r2SCAN+rVV10 gives BaGa2Se2S2 in Cccm a volume of the conventional unit cell (Z = 4) of 758.5 Å³. PBEsol predicts that orthorhombic GeO$_2$ in Pna2$_1$, no. 33 (remark: doubtful: two programs disagree under PBEsol) has a volume of the conventional unit cell of 186.8 Å³ and a number of formula units Z of 4. r2SCAN predicts that orthorhombic CaCo$_2$CP in Cmcm, no. 63 has a volume of the conventional unit cell (20 atoms) of 249.2 Å³ and a volume per atom of 12.46 Å³. r2SCAN gives triclinic Sr$_3$Ca$_3$Ti$_2$Ge$_4$O$_{18}$ in P1, no. 1 a volume of the conventional unit cell of 661.2 Å³ and a number of formula units Z of 2. r2SCAN gives tetragonal Y$_2$NiIn in P4/mmm, no. 123 a volume of the conventional unit cell (4 atoms) of 91.31 Å³. r2SCAN predicts that orthorhombic BaTi$_2$O$_5$ in Cmm2, no. 35 has a volume of the conventional unit cell (Z = 2) of 199.2 Å³. r2SCAN predicts that GaSi in F-43m has a volume of the conventional unit cell of 175.6 Å³ and a number of formula units Z of 4. r2SCAN+rVV10 gives tetragonal MgTi$_3$Mn$_2$Pd$_2$ in P4/mmm, no. 123 a volume of the conventional unit cell (Z = 1) of 113.1 Å³ and a volume per atom of 14.14 Å³. PET-OMat-S (machine-learned potential) gives PtGe2 in P6/mmm a volume of the conventional unit cell (Z = 1) of 52.16 Å³. r2SCAN+rVV10 predicts that orthorhombic RbKPtC$_2$ in Pnma, no. 62 has a volume of the conventional unit cell of 491.0 Å³ and a number of atoms in the cell of 20. PBEsol predicts that cubic Hf$_4$Ni$_4$Pb$_3$Si in P$\bar{4}$3m, no. 215 has a volume of the conventional unit cell (12 atoms) of 218.4 Å³ and a volume per atom of 18.20 Å³. GFN1-xTB (tight binding) gives trigonal InB$_3$N$_2$As$_2$ in P3m1, no. 156 a volume of the conventional unit cell (8 atoms) of 99.72 Å³ and a volume per atom of 12.47 Å³. PET-OMat-S (machine-learned potential) predicts that cubic Cu$_2$NiSn in Fm$\bar{3}$m, no. 225 has a volume of the conventional unit cell of 222.4 Å³ and a number of formula units Z of 4. r2SCAN+rVV10 predicts that trigonal HfBBr in P$\bar{3}$m1, no. 164 has a volume of the conventional unit cell of 99.12 Å³, a number of atoms in the cell of 6 and a volume per atom of 16.52 Å³. r2SCAN+rVV10 predicts that tetragonal Nb$_8$SeS in P4/nmm, no. 129 has a volume of the conventional unit cell (20 atoms) of 360.2 Å³. rSCAN gives MgSiO$_3$ post-perovskite in Cmcm, no. 63 a volume of the conventional unit cell (Z = 4) of 161.2 Å³ and a volume per atom of 8.058 Å³. r2SCAN predicts that tetragonal Li$_2$CuBeP$_2$ in P$\bar{4}$m2, no. 115 has a volume of the conventional unit cell (Z = 1) of 80.70 Å³ and a volume per atom of 13.45 Å³. rigid-ion Morse (force field) gives cubic Zr$_3$SiO$_8$ in P$\bar{4}$3m, no. 215 a volume of the conventional unit cell of 129.6 Å³ and a number of atoms in the cell of 12. PBEsol+D3 gives Cs2SiCl5Br in I4mm a volume of the conventional unit cell (Z = 2) of 526.6 Å³. PBEsol predicts that BaPbSn2O6 in P4/mmm has a volume of the conventional unit cell of 137.4 Å³ and a number of formula units Z of 1. PBEsol predicts that tetragonal MgBePb$_2$P$_4$ in I$\bar{4}$, no. 82 has a volume of the conventional unit cell of 370.7 Å³, a number of formula units Z of 2 and a volume per atom of 23.17 Å³. PBE predicts that trigonal Tl$_2$SnF$_6$ in P$\bar{3}$m1, no. 164 has a volume of the conventional unit cell (Z = 1) of 164.1 Å³. r2SCAN+U gives orthorhombic BaCoSi$_2$O$_6$ in Pmmm, no. 47 a volume of the conventional unit cell (10 atoms) of 105.1 Å³ and a volume per atom of 10.51 Å³. PBEsol gives monoclinic MgHg$_7$O$_8$ in Cm, no. 8 a volume of the conventional unit cell (32 atoms) of 516.9 Å³.